DFT results

According to DFT (r2SCAN), NiFe$_{2}$Se$_{4}$ (C2/m) (remark: doubtful; other calculations of this phase find no net moment) has a magnetic moment per formula unit of 5.02 μB.